Simulation summary

half-Heusler MgNiSb (space group F-43m); WC; density of electronic states g(E) within roughly 0.2 eV on either side of the Fermi level: 0.474 states/eV per atom; average vF: 6.826 10⁵ m/s
lanthanum hexaboride (LaB6) (space group Pm-3m), +3% strain along the [001] axis, no transverse cell relaxation; DFT-PBEsol; density of electronic states g(E) within roughly 0.2 eV on either side of the Fermi level: 0.137 states/eV per atom; total energy per atom referenced to zero strain: 12.95 meV per atom; uniaxial tensile stress (negative in compression): 13.42 GPa
RbBr3 (space group I4/mmm); DFT-PBE; density of electronic states g(E) within roughly 0.2 eV on either side of the Fermi level: 1.432 states/eV per atom; average vF: 2.562 10⁵ m/s
HfZrCN (space group P4/mmm); DFT-PBEsol; density of electronic states g(E) within roughly 0.2 eV on either side of the Fermi level: 0.238 states/eV per atom; average vF: 8.455 10⁵ m/s
LaCu2 (space group P6/mmm), +2.4% strain along the [0001] axis, no transverse cell relaxation; DFT-PBEsol; density of electronic states g(E) within roughly 0.2 eV on either side of the Fermi level: 0.606 states/eV per atom; average vF: 5.442 10⁵ m/s; directionally averaged bare plasma frequency: 5.171 eV; intraband plasma energy for polarisation parallel to the basal plane: 5.588 eV; c-axis Drude plasma frequency: 4.215 eV; direction-averaged resistivity scaling figure of merit (ρ0λ): 11.18 10⁻¹⁶ Ω m²
antifluorite Mg2Sn (space group Fm-3m), at 3 GPa; DFT-PBEsol (remark: doubtful); density of electronic states g(E) within roughly 0.2 eV on either side of the Fermi level: 0.071 states/eV per atom
shandite-type Ni3In2S2; DFT (LDA); density of electronic states g(E) within roughly 0.2 eV on either side of the Fermi level: 0.471 states/eV per atom
L21 ScPd2Ga; DFT (LDA); density of electronic states g(E) within roughly 0.2 eV on either side of the Fermi level: 0.475 states/eV per atom; average vF: 6.260 10⁵ m/s